{"formula": "orthorhombic Co3Fe2Zn", "sg": "#65", "xc": "r²SCAN", "width of hyperbolic range [eV]": 0.00, "mean interband ε2 from 800 to 2500 nm": 22}
{"formula": "orthorhombic silver hexathiohypodiphosphate (Ag2PS3)", "sg": "#19", "xc": "r²SCAN", "elastic constant (C44) [GPa]": 15.7, "elastic constant (C55) [GPa]": 10.1, "elastic constant (C66) [GPa]": 14.2}
{"formula": "Sn5W8O22", "sg": "P63/m", "case": "interstitial H, in the growth that favours it most", "xc": "r2SCAN with HSE06 band edges", "remark": "further charges may be stable", "formation energy with Fermi level at valence band top (charge +1) [eV]": -0.69, "formation energy with Fermi level at valence band top (charge -1) [eV]": 4.29}
{"formula": "orthorhombic AlO3Ti", "sg": "#62", "xc": "GGA-PBEsol", "magnetic moment [μB/atom]": 0.2}
{"formula": "FeAu5", "sg": "P-62m", "xc": "r²SCAN", "magnetisation [T]": 0.38, "spin polarisation at Fermi level [%]": -26}
{"formula": "orthorhombic F3ORu", "sg": "#19", "xc": "r2SCAN and HSE06", "largest longitudinal e [C/m²]": 0.15, "largest longitudinal d [pC/N]": 1.7, "largest shear d [pC/N]": 4.1, "size of hydrostatic d [pC/N]": 0.0, "largest longitudinal g [mV m/N]": 20.6, "largest thickness coupling k2 [%]": 0.3}
{"formula": "tetragonal Mn2Pd8S", "sg": "#123", "xc": "r²SCAN", "nearest neighbours (Pd–S) [Å]": 2.45, "nearest neighbours (Mn–Pd) [Å]": 2.73, "nearest neighbours (Pd–Pd) [Å]": 2.77}
{"formula": "SrCN2 (01-12)/NaTlO2 (10-14) heterointerface", "xc": "r2SCAN+rVV10 with HSE06 band edges", "valence offset (film less substrate) [eV]": 0.88, "conduction offset (film less substrate) [eV]": 3.46}